Simulation summary

GGA-PBEsol gives Y2TaN3O (space group Immm) (at 10 GPa) a cell volume per atom of 13 A^3/atom.

r2SCAN+U gives Sr$_3$Fe$_2$GeO$_9$ (space group P$\bar{3}$m1, #164) a cell volume per atom of 11 A^3/atom.